Computed values

Calculations on monoclinic copper scandium aluminum oxide (Cu₂ScAlO₄) (C2/m) with r²SCAN yield a unit cell volume of 182.0 Å³ and a number of formula units Z of 2.
With r²SCAN, we obtain for tetragonal scandium copper phosphide (ScCu₄P₂) (P4₂/mnm) a unit cell volume of 185.5 Å³ and a number of atoms in the cell of 14.